DFT results

Q: What does HSE06 give for NiPtCo₂Cu₂ (space group P4/mmm) (remark: another spin order may be lower)?
A: The total magnetic moment is 5.62 μB per formula unit.

Task: estimate the r²SCAN result for Ni2Co5CuAl8 (space group Amm2) (remark: another spin order may be lower).
Answer: net moment per formula unit 3.87 μB

Q: What does r²SCAN give for Cu₂SrLi₂N₂ (space group I4₁/amd)?
A: The net magnetic moment is 0.00 μB/formula unit.

Task: estimate the r²SCAN+U result for perovskite VMnO₃ (space group Pnma).
Answer: net magnetic moment per f.u. 0.00 μ_B

Q: What does r²SCAN give for AgCrTe₄ (space group P2/m) (remark: not the ground state)?
A: The net magnetic moment per f.u. is 2.87 μ_B.

Task: estimate the HSE06+D3 result for YTeCl (space group Pmmn).
Answer: magnetic moment 0.00 μB per formula unit

Q: What does r²SCAN+rVV10 give for WVSr₂O₆ (space group I4/m)?
A: The magnetic moment is 0.00 μB per formula unit.

Task: estimate the r²SCAN result for Mg₂SrP₂ (space group P3̄m1).
Answer: net moment per formula unit 0.00 μB

Task: estimate the r²SCAN+rVV10 result for BiSi₂O₄ (space group C2) (remark: the magnetic order is undecided).
Answer: total spin moment per formula unit 0.1 μB

Q: What does r²SCAN give for ZnHgTe₂ (space group P4̄m2)?
A: The magnetic moment is 0.00 μB/formula unit.

Q: What does HSE06+D3 give for PbS₂ (space group P3̄m1)?
A: The total spin moment is 0.00 μB/formula unit.

Q: What does r²SCAN give for MnLaN₃ (space group C2/m)?
A: The magnetic moment is 0.00 μB/formula unit.

Q: What does PBEsol give for Ni₂Ru₃Co₃ (space group Pmm2) (remark: another spin order may be lower)?
A: The magnetic moment per formula unit is 0.85 μB.

Task: estimate the r²SCAN result for AuCuPdMn (space group I4̄m2).
Answer: magnetic moment 0.00 μB/formula unit

Q: What does LDA give for B20 MnSi?
A: The magnetic moment is 0.59 μB per formula unit.

Q: What does r²SCAN+rVV10 give for TlNa₅F₈ (space group I4̄)?
A: The total magnetic moment is 0.00 μB/formula unit.

Q: What does r²SCAN give for BiCa₂ (space group I4/mmm)?
A: The magnetic moment is 0.00 μB per formula unit.

Q: What does LDA give for Cd2MnS2Se (space group P3m1) (remark: not the ground state)?
A: The magnetic moment per formula unit is 5.00 μB.

Task: estimate the r²SCAN result for Ba₂S₃ (space group P2₁/c).
Answer: magnetic moment 0.00 μB/formula unit

Q: What does r²SCAN give for Mn₃Fe₃P₄O₁₆ (space group P1̄) (remark: the magnetic order is undecided)?
A: The magnetic moment is 3.00 μB per formula unit.

Q: What does r²SCAN+rVV10 give for stannite CdCu₂GeS₄?
A: The total magnetic moment is 0.00 μB/formula unit.

Task: estimate the PBEsol result for Li5Pt6P6 (space group Im-3m).
Answer: total magnetic moment 0.00 μB per formula unit

Q: What does r²SCAN+U give for Eu2VMoO6 (space group P-1)?
A: The magnetic moment per formula unit is 0.00 μB.

Task: estimate the PBEsol result for Sn₄IrTi (space group P4/nbm) (remark: the magnetic order is undecided).
Answer: net magnetic moment per f.u. 0.56 μ_B